Crystal; Symmetry; Method; Result
InLa2CaN; P4/mmm, #123; r2SCAN+rVV10; "states at the Fermi level per eV per atom of its element (Ca 3d) 0.15; states at the Fermi level per eV per atom of its element (La 5d) 0.38; states at the Fermi level per eV per atom of its element (La 4f) 0.027; states at the Fermi level per eV per atom of its element (In 5s) 0.007; states at the Fermi level per eV per atom of its element (In 5p) 0.42; states at the Fermi level per eV per atom of its element (N 2p) 0.016"
Nb6VZn; I4/mmm; r²SCAN; "states at the Fermi level per eV per atom of its element (Nb 4d) 0.97; states at the Fermi level per eV per atom of its element (V 3d) 0.94; states at the Fermi level per eV per atom of its element (Zn 3d) 0.034"
GaCo2Mg2; P4/mbm, #127; r²SCAN; "states at the Fermi level per eV per atom of its element (Co 3d) 0.088; states at the Fermi level per eV per atom of its element (Ga 4s) 0.001; states at the Fermi level per eV per atom of its element (Ga 4p) 0.009"
AlMg14Y; Amm2, #38; r²SCAN; "states at the Fermi level per eV per atom of its element (Y 4d) 1.11; states at the Fermi level per eV per atom of its element (Al 3p) 0.34"
antiperovskite Sc3InN; Pm-3m; r²SCAN; "states at the Fermi level per eV per atom of its element (Sc 3d) 0.75; states at the Fermi level per eV per atom of its element (In 5s) 0.00; states at the Fermi level per eV per atom of its element (In 5p) 0.007; states at the Fermi level per eV per atom of its element (N 2p) 0.024"
YbRa2B6O12; R-3, #148; r²SCAN; "states at the Fermi level per eV per atom of its element (Ra 6d) 0.004; states at the Fermi level per eV per atom of its element (Yb 5d) 0.001; states at the Fermi level per eV per atom of its element (Yb 4f) 3.08; states at the Fermi level per eV per atom of its element (B 2p) 0.002; states at the Fermi level per eV per atom of its element (O 2p) 0.001"
Pd2UGe2; I4/mmm, #139; r²SCAN; "states at the Fermi level per eV per atom of its element (U 6d) 0.55; states at the Fermi level per eV per atom of its element (U 5f) 1.14; states at the Fermi level per eV per atom of its element (Pd 4d) 0.35; states at the Fermi level per eV per atom of its element (Ge 4s) 0.048; states at the Fermi level per eV per atom of its element (Ge 4p) 0.32"
Au4ZrSc; P4/mmm, #123; r²SCAN; "states at the Fermi level per eV per atom of its element (Sc 3d) 0.31; states at the Fermi level per eV per atom of its element (Zr 4d) 0.89; states at the Fermi level per eV per atom of its element (Au 5d) 0.041"
In5Rh6Mg; Cmmm, #65; r²SCAN; "states at the Fermi level per eV per atom of its element (Rh 4d) 0.26; states at the Fermi level per eV per atom of its element (In 5s) 0.010; states at the Fermi level per eV per atom of its element (In 5p) 0.13"
CaZn5; P6/mmm; r²SCAN; "states at the Fermi level per eV per atom of its element (Ca 3d) 0.58; states at the Fermi level per eV per atom of its element (Zn 3d) 0.007"
Sn3Pt4TiSr2; P-4m2, #115; r²SCAN; "states at the Fermi level per eV per atom of its element (Sr 4d) 0.38; states at the Fermi level per eV per atom of its element (Ti 3d) 0.75; states at the Fermi level per eV per atom of its element (Pt 5d) 0.23; states at the Fermi level per eV per atom of its element (Sn 5s) 0.035; states at the Fermi level per eV per atom of its element (Sn 5p) 0.49"
ZrSc2N2; R-3m, #166; r²SCAN; "states at the Fermi level per eV per atom of its element (Sc 3d) 0.34; states at the Fermi level per eV per atom of its element (Zr 4d) 0.33; states at the Fermi level per eV per atom of its element (N 2p) 0.041"
MgRu2O6; P321; r²SCAN; "states at the Fermi level per eV per atom of its element (Ru 4d) 0.14; states at the Fermi level per eV per atom of its element (O 2p) 0.064"
Bi5S7; C2/m, #12; r2SCAN+rVV10; "states at the Fermi level per eV per atom of its element (Bi 6s) 0.007; states at the Fermi level per eV per atom of its element (Bi 6p) 0.53; states at the Fermi level per eV per atom of its element (S 3p) 0.075"
La2NTe; P4/nmm, #129; r2SCAN+rVV10; "states at the Fermi level per eV per atom of its element (La 5d) 0.70; states at the Fermi level per eV per atom of its element (La 4f) 0.092; states at the Fermi level per eV per atom of its element (N 2p) 0.054; states at the Fermi level per eV per atom of its element (Te 5s) 0.004; states at the Fermi level per eV per atom of its element (Te 5p) 0.046"
GaNi2Ba2; C2/c, #15; r²SCAN; "states at the Fermi level per eV per atom of its element (Ba 5d) 0.34; states at the Fermi level per eV per atom of its element (Ni 3d) 0.45; states at the Fermi level per eV per atom of its element (Ga 4s) 0.032; states at the Fermi level per eV per atom of its element (Ga 4p) 0.48"
Al2Ni9V; P4/mmm, #123; r²SCAN; "states at the Fermi level per eV per atom of its element (V 3d) 0.21; states at the Fermi level per eV per atom of its element (Ni 3d) 0.60; states at the Fermi level per eV per atom of its element (Al 3p) 0.081"
Pd3P; Pnma; r²SCAN; "states at the Fermi level per eV per atom of its element (Pd 4d) 0.23; states at the Fermi level per eV per atom of its element (P 3p) 0.33"
Al4In2Y3; C2/m, #12; r²SCAN; "states at the Fermi level per eV per atom of its element (Y 4d) 0.61; states at the Fermi level per eV per atom of its element (In 5s) 0.025; states at the Fermi level per eV per atom of its element (In 5p) 0.19; states at the Fermi level per eV per atom of its element (Al 3p) 0.17"
InZnPtPd; F-43m, #216; r²SCAN; "states at the Fermi level per eV per atom of its element (Pd 4d) 0.26; states at the Fermi level per eV per atom of its element (Pt 5d) 0.29; states at the Fermi level per eV per atom of its element (Zn 3d) 0.008; states at the Fermi level per eV per atom of its element (In 5s) 0.073; states at the Fermi level per eV per atom of its element (In 5p) 0.43"
Pt2Ni2Zr3As4; Pm, #6; r²SCAN; "states at the Fermi level per eV per atom of its element (Zr 4d) 0.38; states at the Fermi level per eV per atom of its element (Ni 3d) 0.37; states at the Fermi level per eV per atom of its element (Pt 5d) 0.14; states at the Fermi level per eV per atom of its element (As 4s) 0.012; states at the Fermi level per eV per atom of its element (As 4p) 0.12"
Fe4RhIr; C2/m; r²SCAN; "states at the Fermi level per eV per atom of its element (Fe 3d) 0.51; states at the Fermi level per eV per atom of its element (Rh 4d) 0.23; states at the Fermi level per eV per atom of its element (Ir 5d) 0.26"
Au4CuPd; C2/m, #12; r²SCAN; "states at the Fermi level per eV per atom of its element (Pd 4d) 0.28; states at the Fermi level per eV per atom of its element (Cu 3d) 0.093; states at the Fermi level per eV per atom of its element (Au 5d) 0.082"
Fe3MnP4; Pm, #6; r²SCAN; "states at the Fermi level per eV per atom of its element (Mn 3d) 1.00; states at the Fermi level per eV per atom of its element (Fe 3d) 0.59; states at the Fermi level per eV per atom of its element (P 3p) 0.088"
Zn3Mn2Mo4C3; C2/c, #15; r²SCAN; "states at the Fermi level per eV per atom of its element (Mo 4d) 0.96; states at the Fermi level per eV per atom of its element (Mn 3d) 0.56; states at the Fermi level per eV per atom of its element (Zn 3d) 0.020; states at the Fermi level per eV per atom of its element (C 2p) 0.096"
TiCuIn; P63/mmc; r²SCAN; "states at the Fermi level per eV per atom of its element (Ti 3d) 1.51; states at the Fermi level per eV per atom of its element (Cu 3d) 0.16; states at the Fermi level per eV per atom of its element (In 5s) 0.014; states at the Fermi level per eV per atom of its element (In 5p) 0.28"
Cu2LaCa; Fm-3m, #225; r²SCAN; "states at the Fermi level per eV per atom of its element (Ca 3d) 0.46; states at the Fermi level per eV per atom of its element (La 5d) 1.15; states at the Fermi level per eV per atom of its element (La 4f) 0.14; states at the Fermi level per eV per atom of its element (Cu 3d) 0.083"
Zn3Ag8La3; C2/m, #12; r²SCAN; "states at the Fermi level per eV per atom of its element (La 5d) 1.28; states at the Fermi level per eV per atom of its element (La 4f) 0.13; states at the Fermi level per eV per atom of its element (Ag 4d) 0.045; states at the Fermi level per eV per atom of its element (Zn 3d) 0.007"
Li3Pd2Ga3; R3m; r²SCAN; "states at the Fermi level per eV per atom of its element (Pd 4d) 0.21; states at the Fermi level per eV per atom of its element (Ga 4s) 0.064; states at the Fermi level per eV per atom of its element (Ga 4p) 0.49"
Nb2TiTe6; C2/m, #12; r2SCAN+rVV10; "states at the Fermi level per eV per atom of its element (Ti 3d) 0.64; states at the Fermi level per eV per atom of its element (Nb 4d) 1.15; states at the Fermi level per eV per atom of its element (Te 5s) 0.012; states at the Fermi level per eV per atom of its element (Te 5p) 0.23"
Yb3Co; Pnma; r²SCAN; "states at the Fermi level per eV per atom of its element (Yb 5d) 0.44; states at the Fermi level per eV per atom of its element (Yb 4f) 1.20; states at the Fermi level per eV per atom of its element (Co 3d) 0.89"
HfIrPtZn; F-43m; r²SCAN; "states at the Fermi level per eV per atom of its element (Hf 5d) 0.47; states at the Fermi level per eV per atom of its element (Ir 5d) 0.62; states at the Fermi level per eV per atom of its element (Pt 5d) 0.44; states at the Fermi level per eV per atom of its element (Zn 3d) 0.007"